Computed values

We ran r2SCAN meta-GGA on Ca5Zn [P4/mmm] and found that its luminous transmittance T$_{lum}$ for a 10 nm thin film is 63 %, its hyperbolic bandwidth is 0.00 eV and its average interband dielectric loss factor ε″ over the 800–2500 nm band is 20.

When tetragonal Li$_{2}$ZnAt$_{4}$ [I$\bar{4}$2m] is calculated with r2SCAN+rVV10, the number of electrons in occupied 3d states per Zn atom is 10, the Zn 3d-band center vs. VBM (occupied states) is -6.23 eV, the number of electrons in occupied 6p states per At atom is 5.6 and the At 6p-band center vs. VBM (occupied states) is -1.32 eV.

We ran r2SCAN + spin-orbit coupling on tetragonal Ba$_{2}$Ag$_{2}$TeSeF$_{2}$ [P4mm] and found that its magnitude of the valence-band spin splitting is 0.00 meV, its spin-splitting parameter α of the valence band is 0.07 eV Å and its spin splitting of the conduction band is 0.00 meV.

When tetragonal Mg$_{4}$TiIn$_{5}$ [P4/mmm] is calculated with r2SCAN meta-GGA, the nearest-neighbour Ti–In distance is 3.03 Å, the shortest In–In distance is 3.15 Å and the shortest Mg–Mg distance is 3.15 Å.

When monoclinic Nb$_{3}$Cr [C2/m] is calculated with AM05 (remark: doubtful: it includes the strain energy of another functional's geometry), the formation enthalpy is 0.09 eV atom⁻¹.

We ran r2SCAN+U on tetragonal Sr$_{2}$NbVO$_{6}$ [I4/m] and found that its hull distance is 0.0 meV/atom and its density ρ is 5.54 g/cm^3.

We ran PET-OMAD-S (machine-learned potential) on tetragonal TaVAl$_{6}$ [P4/mmm] and found that its atomic volume is 15.0 Å³ per atom.

When V2MoCo9 [R3m] is calculated with r2SCAN meta-GGA, the magnetization M is 0.40 Bohr magnetons per atom.

We ran HSE06 hybrid DFT on Se vacancy in Ag2In2TeSe3 [C2] (site 2b at 0 0.76 0.5) (remark: further charges may be stable) and found that its (0/+2) CTL above the VBM is 0.30 eV and its (0/+2) CTL below the CBM is 0.63 eV.

When tetragonal SrMg$_{2}$GaSi [I4mm] is calculated with r2SCAN meta-GGA, the formation enthalpy is -0.41 eV atom⁻¹.

When tetragonal RuPt$_{2}$CuAl$_{2}$ [P$\bar{4}$m2] is calculated with HSE06 hybrid DFT, the formation enthalpy is -0.29 eV atom⁻¹.

We ran r2SCAN meta-GGA on Y2Pd3P [Fmmm] and found that its volume-normalized absorption cross section of a small nanosphere in water (400–700 nm) is 21 μm²/μm³ and its volume-normalized absorption cross section of a small nanosphere in water (700–1350 nm) is 5.1 μm²/μm³.

We ran r2SCAN meta-GGA on hexagonal Ca$_{5}$Ir$_{3}$O$_{12}$ [P$\bar{6}$2m] (at T = 600 K) (remark: metallic, and in good metals electrons carry most of the heat; the lattice part leaves out scattering by electrons, so may be too high) and found that its lattice thermal conductivity κ$_{L}$ in the a direction is 2.5 W/m-K, its lattice thermal conductivity along the b axis is 2.5 W/m-K and its lattice thermal conductivity along the c axis is 11 W/m-K.

We ran PET-OMAD-S (machine-learned potential) on trigonal Hg$_{2}$Zn$_{4}$S$_{3}$Se$_{3}$ [P3m1] (uniaxial [0001] strain of +1%) and found that its elastic strain energy is 0.660 meV/atom and its uniaxial stress (tension positive) is 0.922 GPa.

When hexagonal BaMgSn [P6$_{3}$/mmc] is calculated with r2SCAN shifted to the HSE06 gap, the calculated absorption threshold measured from the band-gap energy is 0.43 eV, the direct-transition absorption onset at α = 10 × 10⁴ cm⁻¹ is 1.08 eV, the coefficient of direct absorption for 589 nm light is 61 per μm and the theoretical maximum power conversion efficiency of a 0.5 μm thick solar cell from direct absorption is 0.3 %.

When La3RhIn3Ge2 [P-62m] is calculated with r2SCAN meta-GGA, the formation enthalpy is -0.85 eV atom⁻¹.